Calculated properties

r2SCAN gives La₂MgCu₃Ge₄ (space group P4̄m2) a shortest Cu–Ge bond length of 2.43 Å, a shortest Mg–Ge bond length of 2.62 Å and a shortest La–Ge bond length of 3.25 Å.
PET-MAD-S 1.6 (machine-learned potential) predicts that TiW₂Re₄ (space group I4mm) has a lowest ω_opt(Γ) (< 0 if imaginary) of 66.06 cm⁻¹.
r2SCAN predicts that GdB₃O₆ (space group C2/c) has a B/G of 2.95, a longitudinal acoustic velocity of 6.31 km s⁻¹, a transverse speed of sound of 3.05 km s⁻¹, an average sound speed v_avg of 3.43 km s⁻¹, a Debye temperature θD of 477 K and a minimum lattice contribution to the thermal conductivity of 1.5 W m-1 K-1.
HISS predicts that the (100) Ag₂Cu₃ surface (space group P4/mmm) (4.2 Å thick film) (remark: doubtful: it includes the strain energy of another functional's geometry) has an E_surf of 1.17 J/m^2.
r2SCAN gives LiAgSO₄ (space group I4̄) a static dielectric constant κ of 5.5.
r2SCAN+rVV10 predicts that LiPtCl₄ (space group C2/c) has a mh* along b of 4.6 m₀ and a hole effective mass at 6° from the normal to the ab plane of 22 m₀.
vdW-DF3-opt1 predicts that CsMg₄Bi₃ (space group P4/mmm) has a formation energy of -0.43 eV atom⁻¹.
G0W0 from r2SCAN gives nickeline (NiAs) (space group P6₃/mmc) a G0W0 electron lifetime at 2 eV of 6.0 fs, a G₀W₀ IMFP for 2 eV electrons of 5.2 nm, a G₀W₀ IMFP for 5 eV electrons of 3.0 nm, a τh at 2 eV (G₀W₀) of 5.4 fs and a G0W0 hole inelastic mean free path at 2 eV of 0.8 nm.
PBEsol+DMFT gives Mn4CoPd (space group P4/mmm) a long-time d-shell moment in the paramagnet (maximum over sites) of 3.089 Bohr magnetons and a max. instantaneous d moment of 3.371 Bohr magnetons.
r2SCAN+U+rVV10 gives Na₃Fe₂Br₈ (space group C2/m) a formation energy of -1.16 eV atom⁻¹.
r2SCAN+rVV10 gives the (100) Hg₄SeS₃ surface (space group Pmn2₁) (top layer Hg₂SeS, then Hg₂S₂ and, on the other side, top layer Hg₂S₂, then Hg₂SeS) a mean specific surface energy of 0.28 J/m^2 and a directionally averaged mean tensile surface stress f of 0.1 N/m.
r2SCAN predicts that MgSe (space group P4₂/mnm) (+2.25% [001]/[110] shear strain) has a lowest ω_opt(Γ) (< 0 if imaginary) of 14.90 cm⁻¹, an average lattice thermal conductivity at room temperature of 10.00 W m-1 K-1, a lattice contribution to the thermal conductivity normal to the c axis at room temperature of 8.894 W m-1 K-1, a lattice contribution to the c-axis thermal conductivity at room temperature of 12.22 W m-1 K-1 and an orientation-averaged phonon thermal conductivity at room temperature for isotopically pure material of 10.49 W m-1 K-1.
PBEsol predicts that the neutral aluminum vacancy (V(Al)) in Ti₃Pd₂Al₂ (space group R3̄m) (28-atom supercell, elemental reference states) has an E_form of 1.55 eV.
r2SCAN gives Gd₆NiTe₂ (space group P6̄2m) a net magnetization of 5.30 μB per atom.
r2SCAN+rVV10 predicts that Pmmn Ag3Sn(100) on P6/mmm LaCu2(10-11) has a work of separation per unit area of 1.93 J/m^2, a d_min (film–substrate) of 2.56 Å and a work function difference (film minus the substrate) of 1.39 eV.
r2SCAN predicts that the (111̄) KNH₂ surface (space group P2₁/m) has an E_surf of 0.13 J/m^2.
HSE06 predicts that LiTaF₆ (space group C2/m) (in the LiVF₆ lattice) has a computed min. direct gap of 8.536 eV.
r2SCAN+U predicts that CoSiF₆ (space group R3̄) (at T = 300 K) has a κL along a in a single 100 nm grain of 4.1 W m-1 K-1, a lattice contribution to the thermal conductivity along b within one grain of size 100 nm of 4.1 W m-1 K-1 and an intragrain lattice thermal conductivity along c for a grain size of 100 nm of 5.3 W m-1 K-1.
r2SCAN+U predicts that the (101) surface of Ba2CoSi2O7 (space group P-421m) (ending in O (out of SiO3) over Ba, SiO2 (out of SiO3) and Co) has an energy of occupied surface states above the valence band maximum of 0.10 eV, an offset of the empty surface band minimum below the bulk CBM of 0.70 eV and a mean of the two principal surface stresses (tension positive) of 0.2 N/m.
HSE06 gives NiSb2Se4 (space group C2/m) a computed direct band gap of 1.31 eV and a computed band gap with SOC of 1.24 eV.
r2SCAN predicts that Mo₂BeB (space group Amm2) has an electrical resistivity of a square nanowire 8 nm wide at room temperature (r2SCAN, with any SOC correction) of 21.2 μΩ·cm, a r2SCAN Drude scattering time τ of electrons at room temperature, including any SOC correction of 10.5 fs, a phonon-limited electrical resistivity at 77 K from the Ziman formula of 1.31 μΩ·cm, a ħω_p (r2SCAN, incl. any SOC correction) of 5.52 eV, a (1/ρ)(dρ/dT) of the phonon-limited resistivity at room temperature in r2SCAN with any SOC correction of 0.423 % per K and a resistivity anisotropy ρ_max/ρ_min (r2SCAN, with any spin-orbit correction) of 1.71.
r2SCAN gives Cs2PbZn2S4 (space group C2/m) a formation energy of -1.09 eV atom⁻¹.
r2SCAN gives LaAg₅F₈ (space group I4̄m2) a rigidity modulus of 8.7 GPa, a Young's modulus of elasticity of 25.2 GPa, a Poisson ratio of 0.44, a calculated density of 6.45 g/cc, a hydrostatic bulk modulus of 73.1 GPa and a universal anisotropic index of 1.9.
PET-OMat-S (machine-learned potential) gives SrSbS₂I (space group P2₁/m) a formation energy of -1.12 eV atom⁻¹.
r2SCAN with HSE06 band edges gives an indium atom occupying a cadmium lattice site (In(Cd)) in Cd(HF)(AsF₆)₂ (space group P2₁/c) a free-to-bound emission linewidth at room temperature (hole capture in charge state 0) of 0.87 eV.
r2SCAN gives LaPtCuGa₅ (space group Imm2) a ρλ figure of merit along the worst transport axis of 19.2 ×10⁻¹⁶ Ω m².
r2SCAN predicts that Ta on Hf's site next to Y on Hf's site in HfZrO4 (space group Pc) (an ordered alloy) has a metastable trap level Et − Ev (-/2-) of 4.38 eV and a metastable trap level Et − Ev (2-/3-) of 4.51 eV.
r2SCAN with HSE06 band edges gives Te vacancy in BaGeTeO6 (space group P312) (remark: further charges may be stable) a N_unpaired (q = -3) of 1 and a N_unpaired (q = -4) of 0.00.
r2SCAN + spin-orbit coupling gives electrons in LiCa2C3H (space group P4/mbm) a maximum PF/τ at room temperature of 9.9 ×10¹⁰ W/(m K² s), a maximum PF/τ at 600 K of 29 ×10¹⁰ W/(m K² s) and a maximum PF/τ at 900 K of 51 ×10¹⁰ W/(m K² s).
r2SCAN gives YPd₃As₂ (space group P3̄m1) a dip position in the reflection spectrum of 530 nm and a reflectance at the dip of 36 %.
r2SCAN predicts that AgMg2GaS4 (space group I-42m) has a shortest Ga–S bond length of 2.28 Å, a shortest Mg–S bond length of 2.45 Å and a shortest Ag–S bond length of 2.57 Å.
r2SCAN gives BaVS₃ (space group Cmc2₁) a DOS within ~0.2 eV of EF of 0.381 states/eV per atom, a spin polarization near the Fermi level of 67.26 % and a maximum spin magnetic moment on a single atom of 0.912 Bohr magnetons.